First-principles data

When Ba4Sn3O10 in I4/mmm, no. 139 is calculated with a calculation of effective masses (r2SCAN on HSE06's structure, without spin-orbit coupling), the electron effective mass in the lightest direction is 0.29 m₀, the largest principal value of the conduction-band effective mass tensor is 0.76 m₀, the electron density-of-states effective mass is 0.37 m₀, the interband spacing to the next-higher band at the electron band edge is 1.57 eV, the smallest vertical gap to the next band up among states near the conduction band edge is 1.27 eV and the energy separation between the CBM and the opposite-spin conduction band edge is 0.00 eV.